We ran r2SCAN, with independent particles on MgRhCd [P21/c] and found that its film's extinction coefficient k at 365 nm is 2.50 and its film's refractive index n at 365 nm is 2.31.
We ran r2SCAN+U with the gap of HSE06, with independent particles on La2CuFeO6 (lanthanum copper iron oxide) [R-3, rhombohedral] and found that its film's extinction coefficient k at 365 nm is 0.58 and its film's refractive index n at 365 nm is 1.90.
When Rh2WO6 [P321] is calculated with r2SCAN+U with the gap of HSE06, with independent particles, the film's extinction coefficient k at 365 nm is 1.29 and the film's refractive index n at 365 nm is 3.45.
When TaRuBi intermetallic [F-43m, cubic] is calculated with r2SCAN with the gap of HSE06, with independent particles, the film's extinction coefficient k at 365 nm is 3.30 and the film's refractive index n at 365 nm is 3.75.
When Cu2CdGeTe2Se2 [C2, monoclinic] is calculated with r2SCAN+rVV10 with the gap of HSE06, with independent particles, the film's extinction coefficient k at 365 nm is 1.12 and the film's refractive index n at 365 nm is 3.14.
When BaZn2Sb2 (barium zinc antimonide) [Pnma, orthorhombic] is calculated with r2SCAN with the gap of HSE06, with independent particles, the film's extinction coefficient k at 365 nm is 3.09 and the film's refractive index n at 365 nm is 3.33.
We ran r2SCAN with the gap of HSE06, with independent particles on ScTaCo2Bi2 intermetallic [I-42d, tetragonal] and found that its film's extinction coefficient k at 365 nm is 2.88 and its film's refractive index n at 365 nm is 3.33.